## Y$_{2}$Te$_{3}$ [Fddd]
r2SCAN+rVV10 results
magnetic moment: 0.00 μB per atom

## UTa4C5 [I4/m]
r²SCAN results
density: 14.27 g/cm³
energy above competing phases: 43 meV/atom
cohesive energy: 8.15 eV/atom
states at Fermi level: 0.40 per eV per atom

## Li3Mn2SnAs [P4mm], start: HSE06
G0W0 from HSE06 results
splitting of the conduction edge between the spins by G0W0 from HSE06: 0.00 eV
splitting of the valence edge between the spins by G0W0 from HSE06: 0.00 eV

## ZnSe with 7% ZnS, doped with 10^16.89 cm⁻³ N, grown at 1000 °C with anion share 0.18
VASP (PBEsol) results
log10 of the holes per cm³: 16.82
supersaturation: -0.483 eV